Simulation summary

Calculations on Cs18Br19 (P2/m, #10) with r²SCAN yield a total magnetic moment of 0.00 μB per formula unit.

Calculations on Sc4Ti4V3Ir5 (P-43m, #215) with PBE yield a total magnetic moment of 0.00 μB per formula unit.

Calculations on CrMnNi6 (P4/mmm, #123) with TPSS yield a total magnetic moment of 6.32 μB per formula unit.

With r2SCAN+U, we obtain for olivine-type MgMnGeO4 a total magnetic moment of 0.00 μB per formula unit.

With r²SCAN, we obtain for PdSn2 (Cmce, #64) a total magnetic moment of 0.00 μB per formula unit.

Calculations on La6YCd (Fm-3m, #225) with r²SCAN yield a total magnetic moment of 0.6 μB per formula unit.

With r²SCAN, we obtain for LiZnBeAlS4 (I-4, #82) a total magnetic moment of 0.00 μB per formula unit.

With PBEsol, we obtain for MnCr2SiSe6 (R3, #146) (remark: another spin order may be lower) a total magnetic moment of 9.33 μB per formula unit.

Calculations on Sc6Ni2Pd (Immm) with r²SCAN yield a total magnetic moment of 0.00 μB per formula unit.

With vdW-DF3-opt2, we obtain for Sr2Pb4(OH)2S5 (C2) a total magnetic moment of 0.00 μB per formula unit.

Calculations on Cs2Cu3NiF10 (P-1, #2) with r2SCAN+U yield a total magnetic moment of 1.00 μB per formula unit.

Calculations on barium titanium oxide (P4mm, #99) with PBEsol yield a total magnetic moment of 0.00 μB per formula unit.

Calculations on CrAu5 (Cmmm, #65) with PBEsol (remark: other calculations of this phase find no net moment) yield a total magnetic moment of 4.18 μB per formula unit.

With r²SCAN, we obtain for MnCoNi2B2 (Fmm2) (remark: another spin order may be lower) a total magnetic moment of 4.54 μB per formula unit.

With OFR2, we obtain for Cr2HfZr2S8 (C2/m, #12) (remark: another spin order may be lower) a total magnetic moment of 5.95 μB per formula unit.

Calculations on yttrium oxyiodide (P4/nmm, #129) with r2SCAN+D4 yield a total magnetic moment of 0.00 μB per formula unit.

Calculations on Li2PtF (R-3m, #166) with r²SCAN yield a total magnetic moment of 0.00 μB per formula unit.

With HSE06, we obtain for wulfenite (lead(II) molybdate) a total magnetic moment of 0.00 μB per formula unit.

With r²SCAN, we obtain for MnScHf3N5 (R3m) (remark: the magnetic order is undecided) a total magnetic moment of 0.00 μB per formula unit.

With r²SCAN, we obtain for scandium phosphide (F-43m, #216) a total magnetic moment of 0.00 μB per formula unit.

With r²SCAN, we obtain for HfNbF3 (Pmmm) a total magnetic moment of 0.00 μB per formula unit.

Calculations on BiZnVO5 (P2_1/c, #14) with r2SCAN+U yield a total magnetic moment of 0.00 μB per formula unit.

Calculations on Mn2Ag4GaSn (R-3m, #166) with PBE (remark: another spin order may be lower) yield a total magnetic moment of 8.22 μB per formula unit.

With r²SCAN, we obtain for ZrIrB (Pmma, #51) a total magnetic moment of 0.00 μB per formula unit.

With r²SCAN, we obtain for Cu8Zn7Mo12O48 (P1) (remark: the magnetic order is undecided) a total magnetic moment of 2.00 μB per formula unit.

With HSE06, we obtain for tetragonal Heusler Rh2FeSb a total magnetic moment of 3.57 μB per formula unit.

Calculations on cesium plutonyl chloride (C2/m, #12) with PBEsol+SOC yield a total magnetic moment of 1.66 μB per formula unit.

With PBEsol, we obtain for PdFe (Pm-3m, #221) (remark: not the ground state) a total magnetic moment of 3.38 μB per formula unit.

Calculations on TlTaF8 (C2/c, #15) with r2SCAN+rVV10 yield a total magnetic moment of 0.00 μB per formula unit.

With r²SCAN, we obtain for Ga27As26P (F-43m, #216) a total magnetic moment of 0.00 μB per formula unit.

With SCAN, we obtain for MgMn4O8 (F-43m, #216) (remark: another spin order may be lower) a total magnetic moment of 10.00 μB per formula unit.

Calculations on Na6Mn3Cl14 (P3) with r2SCAN+U+rVV10 yield a total magnetic moment of 13.00 μB per formula unit.